DFT results

Crystal; Symmetry; Functional; Result
CaHg2Br6; C2/c; r2SCAN+rVV10; "volume of the conventional unit cell 1164 Å³; number of atoms in the cell 36"
tetragonal NpAu2Si2; No. 139; r2SCAN meta-GGA; cell volume (10 atoms) 188.2 Å³
trigonal zirconium(IV) selenide (ZrSe2); No. 164; r2SCAN+rVV10; "unit cell volume 76.84 Å³; number of atoms in the cell 3; volume per atom 25.61 Å³"
triclinic C2H5N11O2; No. 2; PET-OMat-S+D3(BJ) (machine-learned potential); "conventional cell volume 424.2 Å³; number of atoms in the cell 40"
trigonal caesium antimony bromide (Cs3Sb2Br9); No. 164; r2SCAN+rVV10; unit cell volume (Z = 1) 513.1 Å³
trigonal In3GaSe3S; No. 156; PET-OMAD-S+D3(BJ) (machine-learned potential); volume of the unit cell (8 atoms) 205.0 Å³
monoclinic KFeZrSe3; No. 11; r2SCAN+rVV10; "conventional cell volume 297.6 Å³; number of atoms in the cell 12"
tetragonal NaCaMg4Cr4Si5O20(AsO4); No. 120; r2SCANh; "cell volume (Z = 4) 1622 Å³; volume per atom 10.14 Å³"
RbDy2CuSeS3; Cmcm; r2SCAN meta-GGA; "volume of the conventional unit cell 768.6 Å³; number of formula units Z 4; volume per atom 24.02 Å³"
Na3LiS4; C222; vdW-DF3-opt1; "volume of the conventional unit cell (16 atoms) 417.7 Å³; volume per atom 26.11 Å³"
cubic Al4Sb3P; No. 215; PET-OMAD-S (machine-learned potential); "cell volume V 213.5 Å³; number of formula units Z 1"
hexagonal ScNiAs; No. 189; r2SCAN+rVV10; volume of the conventional unit cell (Z = 3) 135.3 Å³
monoclinic BeZn3Hg2S5Se; No. 8; HSE06 hybrid DFT; "cell volume (24 atoms) 510.0 Å³; volume per atom 21.25 Å³"
In8P3As2Sb3; P3m1; DFT (PBE); "conventional cell volume 493.5 Å³; number of formula units Z 1"
trigonal MnFeNi; No. 156; MEAM (force field); "conventional cell volume 35.24 Å³; number of atoms in the cell 3; volume per atom 11.75 Å³"
monoclinic Cs4CuHgAs2; No. 12; DFT (PBEsol); conventional cell volume (16 atoms) 552.8 Å³
rhombohedral niobium(IV) sulfide (NbS2); No. 166; BEEF-vdW; "unit cell volume (hexagonal axes) 191.5 Å³; number of atoms in the cell 9; volume per atom 21.28 Å³"
orthorhombic LaYGaAl; No. 38; SCAN; "unit cell volume 213.1 Å³; number of formula units Z 2"
trigonal In2B4As3Bi3; No. 156; PET-OMAD-S (machine-learned potential); "volume of the conventional unit cell 259.5 Å³; number of formula units Z 1"
monoclinic W4S4TeSe3; No. 8; r2SCAN+D3(BJ); "unit cell volume 475.2 Å³; number of atoms in the cell 24"
monoclinic ordered PbGe0.25Sn0.75; No. 8; DFT (PBEsol); "cell volume 581.2 Å³; number of atoms in the cell 16; volume per atom 36.33 Å³"
monoclinic Sr8PtAgAu2; No. 10; r2SCAN meta-GGA; "cell volume V 495.0 Å³; number of atoms in the cell 12; volume per atom 41.25 Å³"
hexagonal Sr6RhSb2; No. 189; r2SCAN meta-GGA; "volume of the conventional unit cell 315.3 Å³; number of atoms in the cell 9; volume per atom 35.04 Å³"
tetragonal MgAl2GeN4; No. 121; HSE06 hybrid DFT; "unit cell volume 175.8 Å³; number of atoms in the cell 16"